r²SCAN+rVV10 predicts that As1 Sc5 Te5 [C2/m] has a per-atom electron population of the occupied Sc(3d) states of 1.8, a scandium 3d band centre (filled states only, Fermi level at zero) of -3.03 eV, a per-atom electron population of the occupied As(4s) states of 1.6, an arsenic 4s band centre (filled states only, Fermi level at zero) of -11.46 eV, a per-atom electron population of the occupied As(4p) states of 4.1 and an arsenic 4p band centre (filled states only, Fermi level at zero) of -3.41 eV.